DFT results

Q: What does r2SCAN shifted to the HSE06 gap give for Na₄MgGe₂S₆ (C2)?
A: The onset of direct absorption at 1 per μm is 3.65 eV, the calculated onset above band gap is 0.01 eV, the onset of direct absorption at 10 per μm is 4.04 eV, the direct absorption at 589 nm is 0.00 per μm and the efficiency of an ideal solar cell 0.5 μm thick by direct absorption is 0.7 %.

Task: estimate the r2SCAN shifted to the HSE06 gap result for Rb₂MgH₂F₂ (I4/mmm).
Answer: onset of direct absorption at 1 per μm 6.01 eV, calculated onset above band gap 1.45 eV, onset of direct absorption at 10 per μm 6.54 eV, direct absorption at 589 nm 0.00 per μm and efficiency of an ideal solar cell 0.5 μm thick by direct absorption 0.0 %

Task: estimate the r2SCAN+U shifted to the HSE06 gap result for GaCr₂VO₆ (R3).
Answer: onset of direct absorption at 1 per μm 3.11 eV, calculated onset above band gap 0.04 eV, onset of direct absorption at 10 per μm 3.96 eV, direct absorption at 589 nm 0.00 per μm and efficiency of an ideal solar cell 0.5 μm thick by direct absorption 1.5 %

Q: What does r2SCAN shifted to the HSE06 gap give for BaO₂ (Pnma)?
A: The onset of direct absorption at 1 per μm is 5.54 eV, the calculated onset above band gap is 0.42 eV, the onset of direct absorption at 10 per μm is 5.70 eV, the direct absorption at 589 nm is 0.00 per μm and the efficiency of an ideal solar cell 0.5 μm thick by direct absorption is 0.0 %.

Task: estimate the r2SCAN shifted to the HSE06 gap result for LiAmW₂O₈ (P2/c).
Answer: onset of direct absorption at 1 per μm 3.05 eV, calculated onset above band gap 0.13 eV, onset of direct absorption at 10 per μm 3.19 eV, direct absorption at 589 nm 0.00 per μm and efficiency of an ideal solar cell 0.5 μm thick by direct absorption 3.3 %

Q: What does r2SCAN shifted to the HSE06 gap give for BaLa₂PtO₅ (P4/mbm)?
A: The onset of direct absorption at 1 per μm is 4.00 eV, the calculated onset above band gap is 0.33 eV, the onset of direct absorption at 10 per μm is 4.13 eV, the direct absorption at 589 nm is 0.00 per μm and the efficiency of an ideal solar cell 0.5 μm thick by direct absorption is 0.0 %.

Q: What does r2SCAN+rVV10 shifted to the HSE06 gap give for C18H42O2OsP2 (P-1)?
A: The onset of direct absorption at 1 per μm is 4.32 eV, the calculated onset above band gap is 0.68 eV, the onset of direct absorption at 10 per μm is 4.35 eV, the direct absorption at 589 nm is 0.00 per μm and the efficiency of an ideal solar cell 0.5 μm thick by direct absorption is 0.0 %.

Task: estimate the r2SCAN+rVV10 shifted to the HSE06 gap result for BaZrH₂Cl₈ (P-1).
Answer: onset of direct absorption at 1 per μm 4.88 eV, calculated onset above band gap 0.26 eV, onset of direct absorption at 10 per μm 5.03 eV, direct absorption at 589 nm 0.00 per μm and efficiency of an ideal solar cell 0.5 μm thick by direct absorption 0.0 %

Task: estimate the r2SCAN shifted to the HSE06 gap + spin-orbit coupling result for NaGaUO₅ (C2/c).
Answer: onset of direct absorption at 1 per μm 3.66 eV, calculated onset above band gap 0.11 eV, onset of direct absorption at 10 per μm 4.56 eV, direct absorption at 589 nm 0.00 per μm and efficiency of an ideal solar cell 0.5 μm thick by direct absorption 0.7 %

Q: What does r2SCAN+U shifted to the HSE06 gap give for Co4B2S6O25 (P-1)?
A: The onset of direct absorption at 1 per μm is 5.14 eV, the calculated onset above band gap is 0.32 eV, the onset of direct absorption at 10 per μm is 6.97 eV, the direct absorption at 589 nm is 0.00 per μm and the efficiency of an ideal solar cell 0.5 μm thick by direct absorption is 0.0 %.

Task: estimate the r2SCAN+rVV10 shifted to the HSE06 gap result for C₂H₆AlF₄N₅ (Fdd2).
Answer: onset of direct absorption at 1 per μm 5.79 eV, calculated onset above band gap 0.07 eV, onset of direct absorption at 10 per μm 5.79 eV, direct absorption at 589 nm 0.00 per μm and efficiency of an ideal solar cell 0.5 μm thick by direct absorption 0.0 %

Q: What does r2SCAN shifted to the HSE06 gap give for orthorhombic Pr₂SiO₄Te (remark: 4f levels left out)?
A: The onset of direct absorption at 1 per μm is 3.08 eV, the calculated onset above band gap is 0.20 eV, the onset of direct absorption at 10 per μm is 3.38 eV, the direct absorption at 589 nm is 0.00 per μm and the efficiency of an ideal solar cell 0.5 μm thick by direct absorption is 3.6 %.

Q: What does r2SCAN shifted to the HSE06 gap give for Na₃SiS₃ (P2₁/c)?
A: The onset of direct absorption at 1 per μm is 4.35 eV, the calculated onset above band gap is 0.41 eV, the onset of direct absorption at 10 per μm is 4.49 eV, the direct absorption at 589 nm is 0.00 per μm and the efficiency of an ideal solar cell 0.5 μm thick by direct absorption is 0.0 %.

Q: What does r2SCAN shifted to the HSE06 gap give for NaCaTmF₆ (P3) (remark: 4f levels left out)?
A: The onset of direct absorption at 1 per μm is 9.98 eV, the calculated onset above band gap is 0.06 eV, the onset of direct absorption at 10 per μm is 10.53 eV, the direct absorption at 589 nm is 0.00 per μm and the efficiency of an ideal solar cell 0.5 μm thick by direct absorption is 0.0 %.

Task: estimate the r2SCAN+rVV10 shifted to the HSE06 gap result for C₉H₉NO₂S (P-1).
Answer: onset of direct absorption at 1 per μm 5.29 eV, calculated onset above band gap 0.06 eV, onset of direct absorption at 10 per μm 5.33 eV, direct absorption at 589 nm 0.00 per μm and efficiency of an ideal solar cell 0.5 μm thick by direct absorption 0.0 %

Task: estimate the r2SCAN+rVV10 shifted to the HSE06 gap result for C₇H₄OCl₂ (P2₁).
Answer: onset of direct absorption at 1 per μm 3.62 eV, calculated onset above band gap 0.04 eV, onset of direct absorption at 10 per μm 3.67 eV, direct absorption at 589 nm 0.00 per μm and efficiency of an ideal solar cell 0.5 μm thick by direct absorption 0.8 %